DFT results

Within r2SCAN+SOC, w-BN (P63mc) is found to have a valence spin splitting of 0.00 meV and a conduction spin splitting of 0.00 meV.
Within DFT (r2SCAN), Ba4 F4 Ga2 Mn1 S6 (Cmce) is found to have an energy above hull of 0.0 meV/atom, a cohesive energy of 4.76 eV/atom and a density of 4.53 g/cm³.
tantalum monosulfide (P-6m2) was studied in DFT (r2SCAN), where its contrast of the reflectance between polarisations at 633 nm equals 19 points, its mean ε2 of the transitions between bands from 800 to 2500 nm equals 21.2, its mean absorption of a small sphere in water from 700 to 1350 nm equals 5.8 μm² per μm³ and its mean absorption of a small sphere in water from 400 to 700 nm equals 17.0 μm² per μm³.
Co2 Rh1 Sc4 Zn1 (R-3m) was studied in PET-OMat-S (machine-learned potential), where its shear modulus (Hill average) equals 46.38 GPa, its Young's modulus (Hill average) equals 121.2 GPa, its elastic constant C11 equals 164.5 GPa, its elastic constant C12 equals 77.39 GPa, its elastic constant C13 equals 71.75 GPa and its elastic constant C33 equals 169.5 GPa.